Simulation summary

Ta5Ga3N (space group P63/mcm) by r2SCAN meta-GGA → net spin moment 0.0 Bohr magnetons per atom
Ba5Nb2O10 (space group Cmc21) by r2SCANh → net spin moment 0.0 Bohr magnetons per atom
Ag2MnGeTe4 (space group I-42m) by r2SCAN+rVV10 → net spin moment 0.0 Bohr magnetons per atom
Ge$_{2}$S$_{3}$ (space group Pnma) by r2SCAN+rVV10 → net spin moment 0.0 Bohr magnetons per atom
YCoSn$_{2}$ intermetallic (space group P$\bar{1}$) by r2SCAN meta-GGA → net spin moment 0.0 Bohr magnetons per atom
VMoMn$_{4}$ intermetallic (space group C2) by r2SCAN meta-GGA → net spin moment 0.0 Bohr magnetons per atom
tetragonal yttrium oxychloride by r2SCAN+rVV10 → net spin moment 0.0 Bohr magnetons per atom
K$_{2}$TaRuO$_{6}$ (potassium tantalum ruthenium oxide) (space group Fm$\bar{3}$m) by DFT (PBEsol) → net spin moment 0.1 Bohr magnetons per atom
SrCa3Pu2N6 (space group C2/m) by r2SCAN meta-GGA → net spin moment 0.5 Bohr magnetons per atom
Fe$_{2}$Pd$_{8}$Ge (iron palladium germanide) (space group C2/m) by r2SCAN meta-GGA → net spin moment 0.8 Bohr magnetons per atom
LuFeC$_{2}$ (lutetium iron carbide) (space group Amm2) by r2SCAN meta-GGA → net spin moment 0.4 Bohr magnetons per atom